4H-silicon carbide, Al_{Si}–Si_{C} center
functional: DFT-HSE06
remark: Al_Si–Si_C(+4) may not be converged
defect magnetic moment μ in the q = +4 state: 1 μB